Within DFT-r2SCAN, NaAlO2 [Pna21] is found to have a shear modulus of 46.6 GPa, a Young's modulus of 119 GPa, a Poisson ratio of 0.28, a density of 2.77 g/cm³, a hydrostatic bulk modulus of 86.5 GPa and a universal anisotropy index of 0.73. In the lab, it shows a density of 2.693 g/cm³ (β).
RuP [#62] was studied in DFT-r2SCAN, where its shear modulus equals 101 GPa and its Young's modulus equals 261 GPa.
MnWN2 [R3m] was studied in DFT-r2SCAN, where its shear modulus equals 92 GPa and its Young's modulus equals 248 GPa.
Sc<sub>3</sub>Ni<sub>2</sub>Rh [#123] was studied in DFT-r2SCAN, where its shear modulus equals 53.9 GPa, its Young's modulus equals 142 GPa, its Poisson ratio equals 0.31, its density equals 6.17 g/cm³, its hydrostatic bulk modulus equals 127 GPa and its universal anisotropy index equals 0.02.
Within DFT-r2SCAN, V<sub>4</sub>Mn<sub>3</sub>Ru [#47] is found to have a shear modulus of 88.4 GPa, a Young's modulus of 210 GPa, a Poisson ratio of 0.19, a density of 7.26 g/cm³, a hydrostatic bulk modulus of 112 GPa and a universal anisotropy index of 0.03.
Within r2SCAN+rVV10, Sr4LaSe5 [I4/mmm] is found to have a shear modulus of 32.7 GPa, a Young's modulus of 81.2 GPa, a Poisson ratio of 0.24, a density of 4.94 g/cm³, a hydrostatic bulk modulus of 52.1 GPa and a universal anisotropy index of 1.0.
LiNi<sub>2</sub>Al [#225] was studied in r2SCAN+rVV10, where its shear modulus equals 65 GPa and its Young's modulus equals 167 GPa.
Within DFT-r2SCAN, CuAl2-type FeGe<sub>2</sub> is found to have a shear modulus of 88.2 GPa, a Young's modulus of 212 GPa, a Poisson ratio of 0.20, a density of 7.77 g/cm³, a hydrostatic bulk modulus of 118 GPa and a universal anisotropy index of 0.55. Experiment gives it a density of 7.7 g/cm³ (tetragonal).